First-principles data

TiPd3Au4 (Immm) was studied in r2SCAN, where its CIELAB lightness L* equals 86, its CIELAB a* equals -1, its CIELAB b* equals 4 and its C*ab equals 5. Within r2SCAN, Sc2Ni2Rh4C (I4/mmm) is found to have a CIELAB lightness L* of 79, a CIELAB a* of 1, a CIELAB b* of 3 and a C*ab of 4. Within r2SCAN, YbSiO3 (Pm-3m) is found to have a CIELAB lightness L* of 44, a CIELAB a* of 0.00, a CIELAB b* of -2 and a C*ab of 2. Cu3Al (I4/mmm) was studied in r2SCAN, where its CIELAB lightness L* equals 78, its CIELAB a* equals 30, its CIELAB b* equals 3 and its C*ab equals 30.